Simulation summary

| crystal | space group | case | method | E_vac − E_VBM [eV] |
|---|---|---|---|---|
| SbSe2 | - | S substituting for Se (3-fold site) in a sheet, 1 in 48 | PBEsol | 5.1 |
| ZnCoPdO4 | Imma | (110) surface, ending in CoPdO4 over Zn, from the bulk band edges | r2SCAN | 5.9 |
| (102̄)-oriented SrZnV₂O₇ surface | P2₁/c | top layer O, then O and O, from the bulk band edges | r2SCAN | 7.7 |
| (010)-oriented Sr₄Te₃S surface | P2/c | top layer 2 Te, then 2 Sr, from the bulk band edges | HSE06 | 5.1 |